Calculated properties

| Formula | Space group | Method | Lowest optical phonon at the zone centre (negative if imaginary) [cm⁻¹] |
|---|---|---|---|
| tetragonal Pd2Ag2Zn intermetallic | No. 139 | HISS | 83.57 |